According to r2SCAN, CaFe4Li4O10Zn (P1) has a magnetic moment of 0.00 μB/formula unit.